DFT results

r²SCAN with HSE06 band edges predicts that Cl on O's site in KSnO(PO4) (Pna21) (site 4a at 0.24 0.54 0.68) has a number of unpaired electrons per defect of charge +1 of 0.00, a number of unpaired electrons per defect of charge 0 of 1 and a number of unpaired electrons per defect of charge -1 of 0.00.
r2SCAN meta-GGA predicts that Fe2TlS3 (P2_1/m) has a specific heat at constant volume at 298 K of 0.330 J g⁻¹ K⁻¹.